DFT results

formula	space group	theory	result
In2PtY	Cmcm	r2SCAN	modulus of elasticity in shear 43.4 GPa; elastic modulus (E) 114 GPa; Poisson ratio (ν) 0.31; density 9.70 g/cm3; modulus of hydrostatic compression 99.7 GPa; universal anisotropy 1.3
film of cubic MgAl2O4(110) on cubic Ba2MgWO6(110)	-	r2SCAN+rVV10	ideal work of separation 1.42 J/m^2; d_min (film–substrate) 1.97 angstrom; interface dipole 1.16 eV